Calculated properties

Within r²SCAN+rVV10 shifted to the HSE06 gap, rhombohedral RbAg2InBr6 [R3] is found to have a calculated energy difference ΔE (absorption onset minus band gap) of 0.62 eV, a photon energy at which the direct absorption coefficient reaches 10 μm⁻¹ of 3.68 eV, an α_dir(589 nm) of 0.00 per μm and an ideal solar cell efficiency for a 0.5 μm thick absorber with direct absorption only of 6.3 %.

Within r2SCAN, rock-salt terbium monoselenide is found to have an average net Bader charge per Tb atom of 1.60 e and an average net Bader charge per Se atom of -1.60 e.

orthorhombic AgScPuS4 [Imma] was studied in r2SCAN, where its b-axis hole effective mass equals 0.73 m₀, its hole effective mass along the c axis equals 2.2 m₀ and its a-axis hole mass mh,a equals 4.6 m₀.

Within r2SCAN, monoclinic In3Ga7 [C2/m] is found to have an absorption cross section per unit volume of a small sphere in water from 400 to 700 nm of 3.6 μm²/μm³ and an absorption cross section per unit volume of a small sphere in water from 700 to 1350 nm of 0.93 μm²/μm³.

Within PBEsol, N substituting for O (6-fold site) in La2O3 [C2/m] (under -1% of biaxial strain in the (11-20) plane, 1 in 18) (remark: doubtful) is found to have a net magnetic moment of the simulation cell (spin only) of 1 μB and a max. atomic spin moment ms of 0.522 μB.

Within r2SCAN, orthorhombic Zn5Ir6Al [Immm] (+2% uniaxial deformation along [100]) is found to have an average volume per atom of 13.6 Å^3/atom.

C8H2Ag5N5O9 [P-1] was studied in r²SCAN+rVV10, where its energy above the convex hull equals 784 meV atom⁻¹, its E_coh equals 4.46 eV atom⁻¹ and its crystallographic density Dx equals 4.10 g/cm^3.

Sr2YAgS4 [P2/m] was studied in r2SCAN, where its K0 equals 62 GPa.